DFT results

r2SCAN+rVV10 gives hexagonal molybdenum monocarbide (112̄0) grown on tetragonal tin dioxide (101), lattice match 2 a shortest distance across of 1.34 Å and an interface dipole of -1.36 eV.
r2SCAN+rVV10 gives monoclinic aluminum niobate (201̄) grown on trigonal silica (101̄0) a shortest distance across of 1.63 Å.
r2SCAN+rVV10 predicts that Pm-3m TiTc(110) on R-3 MgPSe3(0001) has a shortest distance across of 2.35 Å and an interface dipole of -0.60 eV.
r2SCAN+rVV10 predicts that cubic yttrium dodecaboride (111) grown on cubic sodium telluride (111) has a shortest distance across of 2.69 Å.
r2SCAN+rVV10 predicts that Im-3m Ta(110) on P-421m BaTe3(100) has a shortest distance across of 2.72 Å and an interface dipole of -0.45 eV.
r2SCAN+rVV10 gives Fm-3m Al(111) on P-3m1 SnSe2(0001) a shortest distance across of 2.38 Å and an interface dipole of -1.40 eV.
r2SCAN+rVV10 gives P63/mmc Cr2AlC(0001) on Pnma YScO3(110) a shortest distance across of 1.99 Å and an interface dipole of 2.65 eV.
r2SCAN+rVV10 predicts that P6/mmm ThNi2(0001) on P2/c ScTaO4(010) has a shortest distance across of 1.90 Å.